Computed values

AuCrS2 (R-3m), +2% biaxial strain in the (10-10) plane, other dimensions held / HSE06 / mean distance to the nearest neighbour 2.363 Å / shortest distance from Cr to its first shell of neighbours 2.427 Å / longest distance from Cr to its first shell of neighbours 2.439 Å
Zr2V4TaMoGe4 (I4mm), on the lattice of Zr2Ti4TaMoGe4 / PBEsol / mean distance to the nearest neighbour 2.635 Å / mean distance from the V site to its 8 nearest neighbours 2.601 Å
FeSnAl (I4mm, no. 107), with the lattice vectors of FeGaAl / PBEsol / mean distance to the nearest neighbour 2.459 Å / mean distance from the Sn site to its 14 nearest neighbours 2.742 Å
YInSc2Te2 (P4mm, no. 99), biaxially strained by +1.6% in the (001) plane, cell otherwise fixed / r2SCAN / mean distance to the nearest neighbour 3.060 Å / shortest distance from In to its first shell of neighbours 3.273 Å / longest distance from In to its first shell of neighbours 4.034 Å
CrCdAlF6 (P312, no. 149), with the lattice vectors of CrCdInF6 / HSE06 / mean distance to the nearest neighbour 2.058 Å
Ag2In4BiSbSe4 (C222, no. 21), with the lattice vectors of Ag2In4BiSbTe4 / r2SCAN / mean distance to the nearest neighbour 2.802 Å / mean distance from the Se site to its 4 nearest neighbours 2.791 Å
WAl5 (R32, no. 155), +3.6% [1-100] uniaxial strain, lateral dimensions fixed / r2SCAN / mean distance to the nearest neighbour 2.725 Å / shortest distance from W to its first shell of neighbours 2.722 Å / longest distance from W to its first shell of neighbours 2.934 Å
zinc-blende cadmium sulfide, +2% [001] uniaxial strain, lateral dimensions fixed / r2SCAN / mean distance to the nearest neighbour 2.562 Å / shortest distance from Cd to its first shell of neighbours 2.562 Å / longest distance from Cd to its first shell of neighbours 2.562 Å
Ca2RuZn6 (P-3m1, no. 164), (0001) surface plane, 11.6 Å thick layer / r2SCAN / mean distance to the nearest neighbour 2.643 Å / distance between the film's outermost nuclei 9.637 Å / shortest distance between two atoms 2.468 Å
Cd4Zn2Se2Te3S (P1, no. 1), biaxially strained by +2% in the (100) plane, cell otherwise fixed / HSE06 / mean distance to the nearest neighbour 2.578 Å / shortest distance from Zn to its first shell of neighbours 2.403 Å / longest distance from Zn to its first shell of neighbours 2.735 Å
YCd4 (P2_1/m, no. 11), with the lattice vectors of YGa4 / PBEsol (remark: doubtful: a control may not isolate what it is meant to, or may not be quite as described) / mean distance to the nearest neighbour 2.917 Å
IrIn5 (I4/mcm, no. 140), (100) surface plane, 3.5 Å thick layer / r2SCAN / mean distance to the nearest neighbour 2.710 Å / distance between the film's outermost nuclei 2.232 Å / shortest distance between two atoms 2.655 Å
Mg2HfPt3 (P-3m1, no. 164), (10-10) surface plane, 7.9 Å thick layer / r2SCAN / mean distance to the nearest neighbour 2.637 Å / distance between the film's outermost nuclei 6.613 Å / shortest distance between two atoms 2.564 Å
PdAuBi4 (P21/c), (001) surface, 10.2 Å film / r2SCAN / mean distance to the nearest neighbour 2.754 Å / distance between the film's outermost nuclei 8.149 Å / shortest distance between two atoms 2.721 Å
Sr2LuAsO6 (C2/m, no. 12), with the lattice vectors of Sr2LuSbO6 / r2SCAN / mean distance to the nearest neighbour 2.087 Å / mean distance from the As site to its 6 nearest neighbours 1.886 Å
LaIrAuAl5 (Imm2, no. 44), (010) surface plane, 11.0 Å thick layer / r2SCAN / mean distance to the nearest neighbour 2.579 Å / distance between the film's outermost nuclei 9.878 Å / shortest distance between two atoms 2.359 Å